Calculated properties

At the r²SCAN with HSE06's shift level, amorphous B66H34 at 1.306 g/cm³ (remark: a learned potential made the glass; this method failed a lab check: refractive index) shows a refractive index at 633 nm of 2.220.